Calculated properties

AgCu2Al (I-4m2)
functional: EAM (force field)
unit cell volume (Z = 2): 118.0 Å³

CsF2 (I4/mmm)
functional: PBEsol
unit cell volume (Z = 2): 122.5 Å³

Sr4CaPtCd2 (Fmmm)
functional: r2SCAN
unit cell volume: 2239 Å³
number of atoms in the cell: 64

Nb4GaSiC2 (P-6m2)
functional: r2SCAN
unit cell volume: 113.5 Å³
number of atoms in the cell: 8

K2TeBr4I2 (I4/m)
functional: HISS
unit cell volume: 681.7 Å³
number of atoms in the cell: 18

InHCl2 (R-3m)
functional: PBEsol
unit cell volume (hexagonal axes): 373.7 Å³
number of formula units Z: 3
volume per atom: 31.14 Å³

Ti6InBi (Pm-3)
functional: PET-OMAD-S (machine-learned potential)
unit cell volume: 141.1 Å³
number of formula units Z: 1
volume per atom: 17.64 Å³

Mg2PtSi (P63/mmc)
functional: r²SCAN+rVV10
unit cell volume: 133.4 Å³
number of atoms in the cell: 8